DFT results

* BaTiO₃/NaTa₀.₇₅Nb₀.₂₅O₃ heterostructure grown on GdScO₃(001): a dielectric-dependent hybrid+SOC ΔEv (BaTiO₃ relative to NaTa₀.₇₅Nb₀.₂₅O₃) 0.416 eV, calculated band gap of BaTiO₃ 3.199 eV, calculated band gap of NaTa₀.₇₅Nb₀.₂₅O₃ 3.773 eV
* In₀.₁₂₅Ga₀.₈₇₅As₀.₄₃₇₅P₀.₅₆₂₅/ZnCdS (Zn fraction 0.375) heterostructure grown on GaAs(110): HSE06+SOC ΔEv (In₀.₁₂₅Ga₀.₈₇₅As₀.₄₃₇₅P₀.₅₆₂₅ relative to Zn₀.₃₇₅Cd₀.₆₂₅S) 1.261 eV, calculated band gap of In₀.₁₂₅Ga₀.₈₇₅As₀.₄₃₇₅P₀.₅₆₂₅ 1.611 eV, calculated band gap of Zn₀.₃₇₅Cd₀.₆₂₅S 2.442 eV